| compound | space group | theory | remark | optical absorption edge at 1 μm⁻¹ (direct transitions only) [eV] | calculated optical absorption onset relative to Eg [eV] | optical absorption edge at 10 μm⁻¹ (direct transitions only) [eV] | direct optical absorption coefficient α at λ = 589 nm [per μm] | limiting efficiency of a 0.5-micrometre-thick solar cell based on the direct absorption spectrum [%] |
|---|---|---|---|---|---|---|---|---|
| KSr2PuCl8 | P2/m | r²SCAN+rVV10 shifted to the HSE06 gap | - | 5.96 | 2.29 | 6.23 | 0.00 | 0.0 |
| Na2TiO2S | C2/c | r²SCAN shifted to the HSE06 gap | - | 4.16 | 0.27 | 4.33 | 0.00 | 0.0 |
| trigonal K3ErV2O8 | - | r²SCAN shifted to the HSE06 gap | 4f levels left out | 5.10 | 0.12 | 5.39 | 0.00 | 0.0 |
| BaPt(PO4)2 | C2/m | r²SCAN shifted to the HSE06 gap | - | 3.97 | 0.54 | 4.97 | 0.00 | 0.1 |
| C14H10CdO6 | P2/c | r²SCAN+rVV10 shifted to the HSE06 gap | - | 4.08 | 0.13 | 4.12 | 0.00 | 0.0 |
| TlMgPO4·6H2O | Pmn21 | r²SCAN+rVV10 shifted to the HSE06 gap | - | 6.27 | 0.15 | 6.41 | 0.00 | 0.0 |
| Fr2RbNiF6 | I4/mmm | r²SCAN+U shifted to the HSE06 gap | - | 3.19 | 0.13 | 5.29 | 0.00 | 1.0 |
| C10H10Cl2N2O4 | P21/c | r²SCAN+rVV10 shifted to the HSE06 gap | - | 4.34 | 0.16 | 4.36 | 0.00 | 0.0 |
| NaAlF4 | Cmcm | r²SCAN shifted to the HSE06 gap | - | 9.96 | 0.77 | 10.43 | 0.00 | 0.0 |
| Cs4HTeI | I4mm | r²SCAN+rVV10 shifted to the HSE06 gap | - | 2.95 | 0.05 | 3.69 | 0.00 | 4.9 |
| C10H12N4O3 | P21 | r²SCAN+rVV10 shifted to the HSE06 gap | - | 4.16 | 0.01 | 4.24 | 0.00 | 0.0 |
| LiCaI3 | P21/m | r²SCAN+rVV10 shifted to the HSE06 gap | - | 5.35 | 0.58 | 5.60 | 0.00 | 0.0 |
| Ca2NF | R-3m | r²SCAN shifted to the HSE06 gap | - | 3.12 | 0.03 | 3.61 | 0.00 | 3.2 |
| Mn3(PO4)2 | P21/c | r²SCAN+U shifted to the HSE06 gap | - | 5.75 | 1.13 | 6.74 | 0.00 | 0.0 |
| triplite-type Co2(PO4)F | C2/c | r²SCAN+U shifted to the HSE06 gap | - | 4.99 | 0.09 | 6.20 | 0.00 | 0.0 |
| TlU(AsO4)2 | P-3m1 | r²SCAN+U shifted to the HSE06 gap | - | 3.91 | 0.28 | 4.36 | 0.00 | 0.1 |
| Er3CuGeS7 | P63 | r²SCAN shifted to the HSE06 gap | 4f levels left out | 3.05 | 0.29 | 3.57 | 0.00 | 3.9 |
| Cd(NO3)(OH) | P21/c | r²SCAN shifted to the HSE06 gap | - | 5.26 | 0.13 | 5.95 | 0.00 | 0.0 |
| CaCd3Br8 | R-3m | r²SCAN+rVV10 shifted to the HSE06 gap | - | 4.25 | 0.16 | 5.08 | 0.00 | 0.0 |
| C18H48Ge5 | R3 | r²SCAN+rVV10 shifted to the HSE06 gap | - | 5.73 | 0.12 | 6.04 | 0.00 | 0.0 |
| Sr2Mn3O8 | C2/m | r²SCAN+U shifted to the HSE06 gap | - | 3.61 | 0.35 | 4.07 | 0.00 | 1.0 |
| C13H14O6 | P-1 | r²SCAN+rVV10 shifted to the HSE06 gap | - | 4.43 | 0.04 | 4.59 | 0.00 | 0.0 |
| SrF2 | Pnma | r²SCAN shifted to the HSE06 gap | - | 9.46 | 0.04 | 10.12 | 0.00 | 0.0 |
| Mg(VO)2(PO4)2 | C2 | r²SCAN+U shifted to the HSE06 gap | - | 3.94 | 0.31 | 6.67 | 0.00 | 0.1 |